DFT results

r2SCAN+rVV10 run on intermetallic PtInSn in F-43m finished: total spin moment per formula unit = 0.00 μB
r²SCAN run on Ni8RuS8 (nickel ruthenium sulfide) in Fm-3m finished: total spin moment per formula unit = 2.23 μB
r²SCAN run on YPaO4 (yttrium protactinium oxide) in R-3m finished: total spin moment per formula unit = 0.00 μB
r²SCAN run on CuAu5Si (copper gold silicide) in P4/mmm finished: total spin moment per formula unit = 0.00 μB
r2SCAN+rVV10 run on Y3ScC2 (yttrium scandium carbide) in C2/m finished: total spin moment per formula unit = 0.57 μB
GGA-PBEsol run on Ca2CuF8 in C2/m (remark: other calculations of this phase find no net moment) finished: total spin moment per formula unit = 1.00 μB
r²SCAN run on MoRe2B (molybdenum rhenium boride) in Cmcm finished: total spin moment per formula unit = 0.00 μB
r2SCAN+U run on Ag3CrF8 (silver chromium fluoride) in C222 finished: total spin moment per formula unit = 0.00 μB
r2SCAN+rVV10 run on niobium triselenide in P21/m finished: total spin moment per formula unit = 0.00 μB
r²SCAN run on intermetallic Ni5FeCo4 in P4/mmm (remark: another spin order may be lower) finished: total spin moment per formula unit = 14.11 μB
r2SCAN+rVV10 run on RbPbCuCl6 (rubidium lead copper chloride) in C2 finished: total spin moment per formula unit = 0.00 μB
r2SCAN+U run on II-Nb2Ni4O9 (remark: the magnetic order is undecided) finished: total spin moment per formula unit = 0.00 μB